When Sc8AsP3S4 (space group R-3m) is calculated with HSE06, the calculated VBM–CBM gap is 0.00 eV.